Calculated properties

| Formula | Space group | Functional | Result |
|---|---|---|---|
| monoclinic HfZr$_{3}$N | No. 8 | r²SCAN | ⟨ε$_{2}$^inter⟩ (800–2500 nm) 36 |
| ScCoC2 | P4/nmm | r²SCAN | rms vibrational amplitude of scandium along a single axis at T = 0 K 0.041 Å; rms vibrational amplitude of cobalt along a single axis at T = 0 K 0.036 Å; rms vibrational amplitude of carbon along a single axis at T = 0 K 0.053 Å |